Computed values

Calculations on Sn3 Ti5 [P6_3/mcm, #193] with PBEsol+DMFT at 600 K with a fixed double counting yield a percentage of magnetic-ion-derived states at the poorer edge of the DMFT gap Eg, reported as 0 if Eg is zero or set by a wide band of 0.00 % and an electronic heat capacity coefficient by DMFT of 22.16 mJ/(mol K²).
With r2SCAN+DMFT at 600 K with a fixed double counting, we obtain for Mn4 Si2 Zr1 [P4_2/mnm, #136] a percentage of magnetic-ion-derived states at the poorer edge of the DMFT gap Eg, reported as 0 if Eg is zero or set by a wide band of 0.00 % and an electronic heat capacity coefficient by DMFT of 30.8 mJ/(mol K²).
Calculations on As1 Co2 Ga1 [P2_1, #4] (double counting: fixed, bands: r2scan, kelvin: 600) with r2SCAN+DMFT at 600 K with a fixed double counting yield a percentage of magnetic-ion-derived states at the poorer edge of the DMFT gap Eg, reported as 0 if Eg is zero or set by a wide band of 0.00 % and an electronic heat capacity coefficient by DMFT of 2.0 mJ/(mol K²).
Calculations on Ni1 V1 Y1 [P-4m2, #115] (double counting: fixed, bands: pbesol, kelvin: 600) with PBEsol+DMFT at 600 K with a fixed double counting yield a percentage of magnetic-ion-derived states at the poorer edge of the DMFT gap Eg, reported as 0 if Eg is zero or set by a wide band of 0.00 % and an electronic heat capacity coefficient by DMFT of 14.7 mJ/(mol K²).
Calculations on B4 Nb1 Ti2 [Imm2, #44] (double counting: fixed, bands: r2scan, kelvin: 600) with r2SCAN+DMFT at 600 K with a fixed double counting yield a percentage of magnetic-ion-derived states at the poorer edge of the DMFT gap Eg, reported as 0 if Eg is zero or set by a wide band of 0.00 % and an electronic heat capacity coefficient by DMFT of 4.76 mJ/(mol K²).
Calculations on La12Ni7 [Im-3] (double counting: fixed, bands: pbesol, kelvin: 600) with PBEsol+DMFT at 600 K with a fixed double counting yield a percentage of magnetic-ion-derived states at the poorer edge of the DMFT gap Eg, reported as 0 if Eg is zero or set by a wide band of 0.00 % and an electronic heat capacity coefficient by DMFT of 53 mJ/(mol K²).
In the lab, Pt0.5Ni0.5 (alloy, disordered fcc, Fm-3m) shows a Sommerfeld coefficient of 12.81 mJ/(mol K²) (polycrystal, disordered, low-temperature specific heat). With r2SCAN+DMFT at 600 K with a fixed double counting, we obtain for L10 NiPt [P4/mmm, #123] a percentage of magnetic-ion-derived states at the poorer edge of the DMFT gap Eg, reported as 0 if Eg is zero or set by a wide band of 0.00 % and an electronic heat capacity coefficient by DMFT of 12.48 mJ/(mol K²).
With PBEsol+DMFT at 600 K with a fixed double counting, we obtain for Cr3 Ni4 V9 [P-42m, #111] (double counting: fixed, bands: pbesol, kelvin: 600) a percentage of magnetic-ion-derived states at the poorer edge of the DMFT gap Eg, reported as 0 if Eg is zero or set by a wide band of 0.00 % and an electronic heat capacity coefficient by DMFT of 112 mJ/(mol K²).
Calculations on HfTi [Pm-3m] (double counting: fixed, bands: pbesol, kelvin: 600) with PBEsol+DMFT at 600 K with a fixed double counting yield a percentage of magnetic-ion-derived states at the poorer edge of the DMFT gap Eg, reported as 0 if Eg is zero or set by a wide band of 0.00 % and an electronic heat capacity coefficient by DMFT of 12.2 mJ/(mol K²).
With PBEsol+DMFT at 600 K with a fixed double counting, we obtain for C4 Hf1 Ti3 [Pm-3m, #221] a percentage of magnetic-ion-derived states at the poorer edge of the DMFT gap Eg, reported as 0 if Eg is zero or set by a wide band of 0.00 % and an electronic heat capacity coefficient by DMFT of 2.72 mJ/(mol K²).
Calculations on FeB2 (iron diboride) [P2_1/m, #11] (double counting: fixed, bands: pbesol, kelvin: 600) with PBEsol+DMFT at 600 K with a fixed double counting yield a percentage of magnetic-ion-derived states at the poorer edge of the DMFT gap Eg, reported as 0 if Eg is zero or set by a wide band of 0.00 % and an electronic heat capacity coefficient by DMFT of 8.1 mJ/(mol K²).
Calculations on C1 Nb3 Ni3 [Fd-3m, #227] with PBEsol+DMFT at 600 K with a fixed double counting yield a percentage of magnetic-ion-derived states at the poorer edge of the DMFT gap Eg, reported as 0 if Eg is zero or set by a wide band of 0.00 % and an electronic heat capacity coefficient by DMFT of 27.3 mJ/(mol K²).
With r2SCAN+DMFT at 600 K with a fixed double counting, we obtain for Ti3Fe2N2 [I4/mmm] (double counting: fixed, bands: r2scan, kelvin: 600) a percentage of magnetic-ion-derived states at the poorer edge of the DMFT gap Eg, reported as 0 if Eg is zero or set by a wide band of 0.00 % and an electronic heat capacity coefficient by DMFT of 8.4 mJ/(mol K²).
Calculations on Ge3 Ti3 V2 [P6_3/mcm, #193] with r2SCAN+DMFT at 600 K with a fixed double counting yield a percentage of magnetic-ion-derived states at the poorer edge of the DMFT gap Eg, reported as 0 if Eg is zero or set by a wide band of 0.00 % and an electronic heat capacity coefficient by DMFT of 18.64 mJ/(mol K²).
With r2SCAN+DMFT at 600 K with a fixed double counting, we obtain for C1 Os1 V2 [P6_3/mmc, #194] a percentage of magnetic-ion-derived states at the poorer edge of the DMFT gap Eg, reported as 0 if Eg is zero or set by a wide band of 0.00 % and an electronic heat capacity coefficient by DMFT of 5.96 mJ/(mol K²).
With r2SCAN+DMFT at 600 K with a fixed double counting, we obtain for Co1 Dy1 Ge1 [Pnma, #62] (remark: 4f levels left out) a percentage of magnetic-ion-derived states at the poorer edge of the DMFT gap Eg, reported as 0 if Eg is zero or set by a wide band of 0.00 % and an electronic heat capacity coefficient by DMFT of 6.6 mJ/(mol K²).